DFT results

Calculations on a-Ge0.32As0.28Te0.152Se0.248 with HSE06 (remark: a learned potential made the glass) yield a calculated gap without tail states of 1.648 eV. With HSE06, we obtain for a-Si0.1As0.46Se0.224S0.216 (remark: a learned potential made the glass) a calculated gap without tail states of 2.291 eV. With r²SCAN+D3, we obtain for a-As0.32S0.68 (remark: a learned potential made the glass) a calculated gap without tail states of 2.072 eV.